Simulation summary

According to r2SCAN, IrTa$_2$Hf$_2$ in I4/mmm has a real permittivity ε′ at 633 nm of -0.22 and an imaginary part of the relative permittivity at 633 nm of 21.
According to r2SCAN, GaRhAg$_2$ in P4/mmm has a real permittivity ε′ at 633 nm of -3.3 and an imaginary part of the relative permittivity at 633 nm of 16.